AlF3 (#129), Cl_F, site 8j at 0.12 0.12 0.09; r2SCAN with HSE06 band edges; trap depth Ec − Et (2+/+): 9.82 eV; trap level Et − Ev (+/0): 1.85 eV; trap depth Ec − Et (+/0): 8.18 eV
MgNiSn4 (#140); DFT-r2SCAN; avg. Bader charge (Mg): 1.53 e; avg. Bader charge (Ni): -0.50 e; avg. Bader charge (Sn): -0.26 e
amorphous O0.6364La0.1818Si0.1818, Fe_Si; DFT-HSE06 (remark: this method missed its lab check; a learned potential made the glass; only 2 of 6 sites gave a value); site-to-site standard deviation of the vertical transition level (0 → +1) relative to the valence band maximum: 0.10 eV; site-to-site standard deviation of the vertical transition level (-2 → -3) relative to the valence band maximum: 0.39 eV
SrAc2H8 (#71); DFT-r2SCAN; Ac 6d PDOS per atom integrated over occupied states: 1.9; VBM-referenced center of mass of the occupied Ac 6d partial DOS: -2.55 eV; Ac 5f PDOS per atom integrated over occupied states: 0.4; VBM-referenced center of mass of the occupied Ac 5f partial DOS: -1.71 eV; H 1s PDOS per atom integrated over occupied states: 1.2; VBM-referenced center of mass of the occupied H 1s partial DOS: -2.28 eV
C24H14O (P21); r2SCAN+rVV10 shifted to the HSE06 gap; n∞: 2.11; ε_inf: 4.46; 589 nm refractive index: 2.36; optical birefringence (λ → ∞): 0.278; birefringence value (Δn) at λ = 589 nm: 0.323; direct optical absorption onset E_onset at 1 μm⁻¹: 2.68 eV
Tl5AsSe (#11); r2SCAN+rVV10; atomic volume: 30.4 Å³ per atom
Cd2CoBr6 (P-31m); r2SCAN+U+rVV10; electric field gradient Vzz at Cd: 1.32 ×10²¹ V/m²; EFG asymmetry parameter η at the Cd site: 0.00; electric field gradient Vzz at Co: 8.30 ×10²¹ V/m²; EFG asymmetry parameter η at the Co site: 0.00; Co quadrupolar coupling magnitude: 84.3 MHz; max. NQR freq. (Co): 18.1 MHz
GdPt3Ge (#99), on the lattice of ScPt3Ge; DFT-PBEsol; C13: 90.71 GPa; C33: 218.8 GPa; C44: 50.76 GPa; largest atomic spin magnetic moment: 6.926 μ_B; νH: 0.306; longitudinal sound velocity vl (polycrystalline): 3.984 km s⁻¹